Calculated properties

Formula	Space group	Theory	Result
Sr$_{2}$ZnBeO$_{4}$	#82	r²SCAN	magnetic moment per atom 0.00 μ_B/atom
FeB-type YNi	Pnma	r²SCAN	density 6.10 g cm⁻³; energy above the lowest-energy combination of other phases -44 meV/atom; cohesion energy 4.76 eV/atom; total density of states (TDOS) at E$_{F}$ 0.70 per eV per atom